Calculated properties

1. Cs₂LaPaS₄ (P2/m, No. 10): r2SCAN+rVV10 ΔE_hull 32 meV per atom, energy of cohesion 5.06 eV atom⁻¹, DOS at the Fermi level 0.54 per eV per atom, γ_band 10.16 mJ/(mol K²), mass density 5.15 g/cm^3, spin-orbit-corrected formation energy per atom -1.937 eV atom⁻¹